First-principles data

| Compound | Symmetry | Theory | Result |
|---|---|---|---|
| orthorhombic AsMnNi | Pmm2 | MACE-MPA-0 (machine-learned potential) | unit cell volume (6 atoms) 81.58 Å³; volume per atom 13.60 Å³ |
| CaPbO3 | Pm-3m | MACE-MPA-0 (machine-learned potential) | unit cell volume 76.21 Å³; number of formula units Z 1 |
| BaCaI4 | P2/c | r2SCAN+rVV10 | unit cell volume (12 atoms) 520.4 Å³; volume per atom 43.37 Å³ |
| monoclinic ordered Rb1.5K0.5N2F | Cm | r²SCAN | unit cell volume (20 atoms) 413.8 Å³ |
| orthorhombic Ba2HgS5 | Pnma | r2SCAN+rVV10 | unit cell volume 875.5 Å³; number of formula units Z 4 |
| hexagonal SeTeW | P-6m2 | rev-vdW-DF2 | unit cell volume (Z = 2) 137.5 Å³; volume per atom 22.92 Å³ |
| SrMoF6 | R-3m | r²SCAN | unit cell volume (hexagonal axes) 325.9 Å³; number of atoms in the cell 24 |
| Ru2CoAl3 | Cmmm | PBEsol | unit cell volume 151.5 Å³; number of formula units Z 2 |
| Ca3SiO5 | P63mc | r²SCAN | unit cell volume (Z = 2) 244.8 Å³; volume per atom 13.60 Å³ |
| Y2Sc2Si2N | I4/mmm | HISS | unit cell volume 274.1 Å³; number of atoms in the cell 14; volume per atom 19.58 Å³ |
| trigonal HgTe2Zn | P3m1 | PBEsol | unit cell volume 124.7 Å³; number of formula units Z 1; volume per atom 31.19 Å³ |
| brownmillerite Co2O5Sr2 | Ima2 | r²SCAN | unit cell volume (36 atoms) 479.2 Å³ |